formula; space group; method; electron density-of-states effective mass (HSE06) [mₑ]
GeMg₃Te; No. 156; HSE06 with spin-orbit coupling where it matters, at 300 K; 0.55